Compound	Symmetry	System	Theory	Remark	Result	experimental value
MnTcF6	Fm-3m	spins alternating (111) planes	PBEsol	-	largest spin moment on one atom 4.408 μB	-
BaSrCrTaO6	F-43m	-	mTASK	not the ground state	largest spin moment on one atom 3.034 μB	-
MnPdPtO6	P-31c	spins ferromagnetic	PBEsol+SOC	-	largest spin moment on one atom 2.750 μB; largest orbital moment on one atom, in size 0.021 μB	-
AgMnInS3	P1	+2% biaxial strain in the (001) plane	Hartree-Fock	-	largest spin moment on one atom 4.781 μB; energy relative to the unstrained cell 5.595 meV/atom; mean in-plane stress, positive in tension 1.657 GPa	-
MnTiF6	Fm-3m	-	r²SCAN+SOC	-	largest spin moment on one atom 4.616 μB; largest orbital moment on one atom, in size 0.001 μB	-
HfFe2O	Cmmm	spins up-up-down	PBEsol	-	largest spin moment on one atom 2.521 μB; energy relative to the parallel start 8.709 meV per Fe atom; density of states within about 0.4 eV of the Fermi level 0.682 states/eV per atom; spin polarisation near the Fermi level -10.66 %	-
FeSeO3F	P2_1/c	-	LDA+U	not the ground state	largest spin moment on one atom 4.187 μB	-
YUO4	I4_1/amd	-	MS1	-	largest spin moment on one atom 1.090 μB	-
Rb2FeF5	P4/mmm	-	LDA	-	largest spin moment on one atom 4.025 μB	Rb2FeF5 (Pnma): ordered moment 3.4 μB (for Fe, extrapolated to low temperature, non-collinear, neutron diffraction)
MnWO4	Cmcm	-	PBEsol	not the ground state	largest spin moment on one atom 4.156 μB	MnWO4 (P2/c): ordered moment 4.42 μB (for Mn)
La2FeScSe6	Fm-3m	-	r2SCAN	doubtful	largest spin moment on one atom 0.990 μB	-
PbMn2F6	P-31m	-	MS-PBEl	-	largest spin moment on one atom 4.614 μB	-
Mg15ReC24	Cm	-	r2SCAN	-	largest spin moment on one atom 0.365 μB	-
YCuF6	R-3	-	LDA	-	largest spin moment on one atom 1.093 μB	-
Gd3Na2InS6	C2/m	-	PBEsol+SOC	-	largest spin moment on one atom 6.729 μB; largest orbital moment on one atom, in size 0.040 μB	-
VSiO3	C2/c	(0 0 1) facet, 5.0 Å film	r2SCAN	not the ground state	largest spin moment on one atom 2.007 μB	-
Cs2LiMoF6	Fm-3m	-	r2SCAN	-	largest spin moment on one atom 1.995 μB	-
C8H24Cl2CuN4O8	P-1	-	PBEsol+D3(BJ)	-	largest spin moment on one atom 0.512 μB	-
Ag4Cd8Tl4S15Cl	Cm	-	LDA	doubtful	largest spin moment on one atom 0.020 μB	-